First-principles data

With r2SCAN+U, we obtain for WCrF6 (space group R-3, #148) a rigidity modulus of 25.4 GPa, an elastic modulus (E) of 60.5 GPa, a Poisson ratio of 0.19, a ρ_calc of 5.62 g/cm^3, a bulk modulus under hydrostatic loading of 29.4 GPa and a universal elastic anisotropy (A_U) of 7.6.
With SCAN+rVV10, we obtain for Pb2AuPt (space group Pmma, #51) a formation energy of -0.1 eV per atom.
With r2SCAN+U, we obtain for CrCeSbO6 (space group P-31c, #163) a Néel point of 6.5 K, a T_MF of 9.4 K, a Curie-Weiss temperature θ_CW of 5.4 K, an energy width of the spin-wave spectrum of 3.5 meV, a speed of the fastest magnons of 0.58 km/s and a lowest magnon propagation speed of 0.36 km/s.
With r2SCAN + SOC, we obtain for SnCuLaSe3 (space group P21/m, #11) (remark: The undoped crystal's own electrons and holes change the coefficient by 10 μV/K or more up to 10¹⁸ per cm³ at 900 K, and the second set's often at heavier doping and lower temperature too. Those values hang on the gap, and on giving electrons and holes the same relaxation time. r2SCAN usually makes a gap too narrow) a σ/τ (undoped, 600 K) of 5.5e-05 ×10¹⁸ per Ω m s and a σ/τ (undoped, 900 K) of 0.0046 ×10¹⁸ per Ω m s.
With DFT-r2SCAN, we obtain for Rh5Sc2Si (space group Pbam, #55) an electron occupation of the 3d subshell per scandium atom of 1.8, a Sc 3d-band center vs. E_F (occupied states) of -2.60 eV, an electron occupation of the 4d subshell per rhodium atom of 8.4, a Rh 4d-band center vs. E_F (occupied states) of -2.51 eV, an electron occupation of the 3p subshell per silicon atom of 2.8 and a Si 3p-band center vs. E_F (occupied states) of -4.05 eV.
With r2SCAN+rVV10, we obtain for Cd2HgCl6 (space group C2/m, #12) a m_e* along b of 0.43 m0, a m_e* (6° from a*) of 0.49 m0 and a m_e* (6° from [001]) of 0.53 m0.
Calculations on a Cl interstitial defect in zinc orthotitanate (space group Imma, #74) with the study of a defect (r2SCAN, against HSE06's band edges) yield an E_form (mid-gap Fermi level, growth conditions favoring the defect) of 5.12 eV and a formation energy of the interstitial with the Fermi level at midgap, referenced to the pure element of 3.92 eV.
Calculations on Ruddlesden-Popper Fe2Sr3O6 with rigid-ion Morse (force field) (remark: not the ground state) yield an atomic volume of 14 A^3/atom.
Calculations on a free-standing 2D crystal of MoWS4 with DFT-HSE06 yield an EA of 4.1 eV.
With DFT-r2SCAN, we obtain for Na2ZnSi3O8 (space group P21) a distance to the convex hull of 0.0 meV atom⁻¹, an energy of cohesion of 5.53 eV per atom and a ρ_calc of 3.04 g/cm^3. In the lab, it shows a density of 2.94 g/cm³ (monoclinic, single crystal).
Calculations on SbAsTe3 (space group C2/m, #12) with r2SCAN+rVV10 yield a calculated minimum vertical gap between the valence and conduction bands of 0.78 eV.
With r2SCAN with HSE06 band edges, we obtain for a Li-site vacancy in GaLiSi2O6 (space group C2/c, #15) (remark: further charges may be stable; The perfect crystal gains by a distortion that a defect or a carrier set off in another calculation, so it is probably unstable at 0 K, and these numbers are for the undistorted form) a number of unpaired electrons in the 0 charge state of 1 and a number of unpaired electrons in the -1 charge state of 0.00.
Calculations on ZnMgS2 (space group I-42d, #122) with DFT-r2SCAN yield a rigidity modulus of 27 GPa and an elastic modulus (E) of 71 GPa.
Calculations on the Fm-3m NiSi2(111)/R-3c AlF3(0001) interface, lattice match 2 with r2SCAN+rVV10 yield a d_min (film–substrate) of 1.77 Å and a potential step due to the interface dipole of -2.62 eV.
With r2SCAN+U, we obtain for NbCoSr3O7 (space group Cm, #8) an avg. Bader vol. (Sr) of 16.6 Å^3, an avg. Bader vol. (Co) of 7.7 Å^3, an avg. Bader vol. (Nb) of 8.6 Å^3 and an avg. Bader vol. (O) of 13.9 Å^3.
Calculations on Ga13Rh4 (11-1) (space group C2/m, #12) with DFT-r2SCAN (remark: perhaps lowered by a distortion) yield a surface energy of 0.6 J m-2.
With DFT-r2SCAN, we obtain for IrMgF6 (space group P312, #149) an atomic volume of 12 A^3/atom.
With r2SCAN+rVV10, we obtain for PSe (space group P21/c, #14) (temperature: 300 K) a phonon frequency below which 50% of the heat is carried of 32 cm⁻¹ and a phonon frequency below which 90% of the heat is carried of 126 cm⁻¹.
Calculations on Ca2Mg5Si8O22(OH)2 (space group C2/m) with revPBE+D3 yield an a of 9.840 Å, a b of 18.080 Å, a lattice parameter c of 5.287 Å and an angle β between lattice vectors a and c of 104.98 deg.
Calculations on the R-3m PdCoO2(01-15)/P63/mmc Tc(0001) interface with r2SCAN+rVV10 yield an interface separation energy of 3.25 J m-2, a d_min (film–substrate) of 2.22 Å and a ΔΦ (PdCoO2 relative to Tc) of -0.55 eV.
Calculations on MnV3Hf2 (space group R-3m, #166) with DFT-r2SCAN yield a ρ_calc of 9.64 g/cm^3.
Calculations on Ba3Zn5In2O11 (space group F-43m) (at 600 K) with DFT-r2SCAN yield a frequency below which phonons contribute 50% of κ_L in 100 nm grains of 45 cm⁻¹ and a frequency below which phonons contribute 90% of κ_L in 100 nm grains of 116 cm⁻¹.
With r2SCAN+rVV10, we obtain for NbAuF10 (space group P-1, #2) a V_zz(Nb) of -11.7 ×10²¹ V/m², an EFG asymmetry (Nb) of 0.64, a Nb NQCC (absolute value) of 90.2 MHz and a highest NQR transition frequency for Nb of 14.5 MHz.
With DFT-r2SCAN, we obtain for AlZr2ScN (space group P4/mmm, #123) an interband imaginary permittivity ε″ at 0.5 eV of 20, an interband imaginary permittivity ε″ at 0.75 eV of 21, an interband imaginary permittivity ε″ at 1 eV of 22, an interband imaginary permittivity ε″ at 1.25 eV of 16, an interband imaginary permittivity ε″ at 1.5 eV of 13 and an interband imaginary permittivity ε″ at 2 eV of 17.